Simulation summary

Task: estimate the r²SCAN+rVV10 result for double perovskite ScKCs2Cl6.
Answer: magnetic moment per formula unit 0.00 μB